DFT results

rhombohedral HfZr2Ti5N8 [No. 160] by hybrid DFT (HSE06) → DOS near EF (about ±0.4 eV) 0.317 states/eV per atom